Computed values

TlTmSnBr6 [P312] by HSE06 (remark: 4f levels left out) => calculated least direct gap 3.99 eV, calculated band gap with spin-orbit coupling 3.71 eV, calculated least direct gap with spin-orbit coupling 3.81 eV
2D heterostructure ZrS2/HfNI by r2SCAN+rVV10 => binding energy 14.7 meV/Å², spacing 3.55 Å, interface dipole 0.136 eV
TlMn(SeO4)2 [C2/m] by r2SCAN => field gradient Vzz (Se) -7.11 ×10²¹ V/m², field gradient's asymmetry (Se) 0.36
Sr2ZnP2 [Cmc21], interstitial Sr by r2SCAN+rVV10 with HSE06 band edges (remark: further charges may be stable) => unpaired electrons (charge +2) 0.00, unpaired electrons (charge +1) 1, unpaired electrons (charge 0) 0.00
CdIn4P4Se [R3m] by r2SCAN+rVV10 shifted to the HSE06 gap => refractive index at 589 nm (across c) 3.31, refractive index at 589 nm (along c) 3.30
ZnSiS3 [R-3] by r2SCAN+D3(BJ) => lowest optical phonon at the zone centre (negative if imaginary) 55.12 cm⁻¹
Sn2BiTeSe3 [C2] by r2SCAN => mean distance from the Bi site to its 6 nearest neighbours 3.015 Å
As2Te3(001)/TbAsO4(100) interface by r2SCAN+rVV10 with HSE06 band edges (remark: 4f levels left out) => valence offset (film less substrate) 3.82 eV, conduction offset (film less substrate) -1.52 eV
ordered Hg0.5Cd0.5Te [R3m] by r2SCAN + spin-orbit coupling (remark: The undoped crystal's own electrons and holes change the coefficient by 10 μV/K or more up to 10¹⁹ per cm³ at 300 K, up to 10¹⁹ at 600 K and up to 10²⁰ at 900 K, and the second set's often at heavier doping and lower temperature too. Those values, of which some even have their sign reversed, hang on the gap, and on giving electrons and holes the same relaxation time. r2SCAN can close a real gap. HSE06 gives these bands a gap of 0.32 eV) => undoped carriers of each sign (300 K) 4.4e+17 per cm³, undoped carriers of each sign (600 K) 2.1e+18 per cm³, undoped carriers of each sign (900 K) 5.4e+18 per cm³
SrMgZn2F8 [Cmmm], under biaxial strain of +0.8% in the (001) plane by r2SCAN => lowest optical phonon at the zone centre (negative if imaginary) 14.48 cm⁻¹, mean electronic relative permittivity 2.188, long-wavelength refractive index (mean over directions) 1.479
Hf2ZrSi2 [P4/mbm] by Eliashberg theory (on r2SCAN's linear response, with PBEsol's spin-orbit correction) => product of λ and the phonons' mean square energy in r2SCAN, with any correction for spin-orbit coupling 252 meV², logarithmic mean energy of the phonons that couple 19.4 meV
CoPt12In3 [P4/mmm] by r2SCAN => formation energy -0.35 eV/atom
Ba2NH [R-3m] by r2SCAN => static dielectric constant 75.3
La4Zr3O12 [P1], Ni incorporated on the Zr sublattice (Ni_Zr), Wyckoff 1a (0.84, 0.7, 0.46), at the chemical potential limit that most favors the defect by r2SCAN with HSE06 band edges => formation energy with Fermi level at valence band top (charge -1) 4.10 eV, formation energy with Fermi level at valence band top (charge -2) 6.20 eV
La3GeBi [Cmcm] by r2SCAN+rVV10 => magnetic moment 0.20 μB/atom
sapphire (Al2O3), defect pair of C incorporated on the Al sublattice and Ti incorporated on the Al sublattice (C_Al–Ti_Al) by r2SCAN => binding energy (positive if they attract) (C_Al(+1) + Ti_Al(+1) → C_Al–Ti_Al(+2)) 0.57 eV